Calculated properties

With r2SCAN meta-GGA, we obtain for IrMnNi2 (P4/mmm) a reflectance (450 nm) of 65 %, a reflectance (550 nm) of 64 %, a reflectance (633 nm) of 62 % and a reflectance (650 nm) of 62 %. With r2SCAN meta-GGA, we obtain for CoFeGa2 (I4/mmm) a reflectance (450 nm) of 47 %, a reflectance (550 nm) of 48 %, a reflectance (633 nm) of 54 % and a reflectance (650 nm) of 54 %. With r2SCAN meta-GGA, we obtain for PdSc3Te2Zr3 (P-62m) a reflectance (450 nm) of 49 %, a reflectance (550 nm) of 54 %, a reflectance (633 nm) of 55 % and a reflectance (650 nm) of 56 %. Calculations on ordered Ti3In0.5Al0.5 (P-6m2) with r2SCAN meta-GGA yield a reflectance (450 nm) of 53 %, a reflectance (550 nm) of 53 %, a reflectance (633 nm) of 56 % and a reflectance (650 nm) of 54 %. Calculations on AlAu3Cu2 (Cmmm) with r2SCAN meta-GGA yield a reflectance (450 nm) of 50 %, a reflectance (550 nm) of 64 %, a reflectance (633 nm) of 82 % and a reflectance (650 nm) of 84 %. With r²SCAN+rVV10, we obtain for FrInTe (Cmcm) a reflectance (450 nm) of 29 %, a reflectance (550 nm) of 24 %, a reflectance (633 nm) of 20 % and a reflectance (650 nm) of 20 %. With r2SCAN meta-GGA, we obtain for HfSb (Cmcm) a reflectance (450 nm) of 46 %, a reflectance (550 nm) of 47 %, a reflectance (633 nm) of 49 % and a reflectance (650 nm) of 49 %. Calculations on Ca2Mg2Zn (Cmc21) with r2SCAN meta-GGA yield a reflectance (450 nm) of 68 %, a reflectance (550 nm) of 71 %, a reflectance (633 nm) of 75 % and a reflectance (650 nm) of 75 %. With r2SCAN meta-GGA, we obtain for Mg2Pd5Bi (Pbam) a reflectance (450 nm) of 56 %, a reflectance (550 nm) of 64 %, a reflectance (633 nm) of 65 % and a reflectance (650 nm) of 65 %. Calculations on Cu2Ge (Pnma) with r2SCAN meta-GGA yield a reflectance (450 nm) of 62 %, a reflectance (550 nm) of 71 %, a reflectance (633 nm) of 77 % and a reflectance (650 nm) of 78 %. Calculations on Al2SiZr (I-4m2) with r2SCAN meta-GGA yield a reflectance (450 nm) of 54 %, a reflectance (550 nm) of 53 %, a reflectance (633 nm) of 55 % and a reflectance (650 nm) of 54 %. With r2SCAN meta-GGA, we obtain for Ca5MgPd6 (Immm) a reflectance (450 nm) of 51 %, a reflectance (550 nm) of 62 %, a reflectance (633 nm) of 74 % and a reflectance (650 nm) of 74 %. With r²SCAN+rVV10, we obtain for Ag3AuBa2Bi4 (P-4m2) a reflectance (450 nm) of 50 %, a reflectance (550 nm) of 49 %, a reflectance (633 nm) of 45 % and a reflectance (650 nm) of 45 %. Calculations on Cu4Au5Ga2 (C2/m) with r2SCAN meta-GGA yield a reflectance (450 nm) of 59 %, a reflectance (550 nm) of 64 %, a reflectance (633 nm) of 74 % and a reflectance (650 nm) of 76 %. Calculations on AgCLa (C2/m) with r2SCAN meta-GGA yield a reflectance (450 nm) of 38 %, a reflectance (550 nm) of 48 %, a reflectance (633 nm) of 49 % and a reflectance (650 nm) of 49 %. With r2SCAN meta-GGA, we obtain for Ba2In2Mg (C2/m) a reflectance (450 nm) of 50 %, a reflectance (550 nm) of 51 %, a reflectance (633 nm) of 48 % and a reflectance (650 nm) of 48 %.